r2SCAN gives NiRu$_2$Si (P4/mmm, no. 123) an orbital-resolved DOS at E$_F$ for Ru 4d (eV⁻¹ per Ru atom) of 0.63, an orbital-resolved DOS at E$_F$ for Ni 3d (eV⁻¹ per Ni atom) of 0.66 and an orbital-resolved DOS at E$_F$ for Si 3p (eV⁻¹ per Si atom) of 0.047.

r2SCAN predicts that TaV$_{14}$W (Cmmm, no. 65) has an orbital-resolved DOS at E$_F$ for Ta 5d (eV⁻¹ per Ta atom) of 0.70, an orbital-resolved DOS at E$_F$ for V 3d (eV⁻¹ per V atom) of 1.16 and an orbital-resolved DOS at E$_F$ for W 5d (eV⁻¹ per W atom) of 0.48.

r2SCAN+rVV10 predicts that AgP$_2$Se$_6$ (C2/c, no. 15) has an orbital-resolved DOS at E$_F$ for Ag 4d (eV⁻¹ per Ag atom) of 0.19, an orbital-resolved DOS at E$_F$ for P 3p (eV⁻¹ per P atom) of 0.030 and an orbital-resolved DOS at E$_F$ for Se 4p (eV⁻¹ per Se atom) of 0.51.

r2SCAN predicts that Ir2MnGa (Fm-3m) has an orbital-resolved DOS at E$_F$ for Ir 5d (eV⁻¹ per Ir atom) of 0.58, an orbital-resolved DOS at E$_F$ for Mn 3d (eV⁻¹ per Mn atom) of 0.35, an orbital-resolved DOS at E$_F$ for Ga 4s (eV⁻¹ per Ga atom) of 0.015 and an orbital-resolved DOS at E$_F$ for Ga 4p (eV⁻¹ per Ga atom) of 0.098.